Simulation summary

compound	symmetry	theory	result
Sr2ScAg3Sb4	#115	r2SCAN+rVV10	E_hull 133 meV/atom; atomization energy per atom 3.49 eV/atom; DOS(EF) 0.41 per eV per atom; Sommerfeld parameter γ from the bare DOS at EF 9.7 mJ/(mol K²); density 6.42 g/cm^3; spin-orbit-corrected formation energy per atom -0.614 eV/atom
FeZn6Ga6	#12	PBEsol+DMFT	Sommerfeld coefficient 19.93 mJ/(mol K²)
K3TaF8 (potassium octafluorotantalate)	#186	r2SCAN meta-GGA	vibrational entropy S_vib at T = 50 K 43 J/(mol K); vibrational entropy S_vib at T = 100 K 120 J/(mol K); vibrational entropy S_vib at T = 200 K 250 J/(mol K); vibrational entropy S_vib at T = 298 K 347 J/(mol K); vibrational entropy S_vib at T = 600 K 539 J/(mol K); vibrational entropy S_vib at T = 1000 K 688 J/(mol K)
Y10Sn3As3	#189	r2SCAN meta-GGA	E_hull 86 meV/atom; atomization energy per atom 4.75 eV/atom; DOS(EF) 0.57 per eV per atom; Sommerfeld parameter γ from the bare DOS at EF 21.3 mJ/(mol K²); density 5.79 g/cm^3; spin-orbit-corrected formation energy per atom -1.029 eV/atom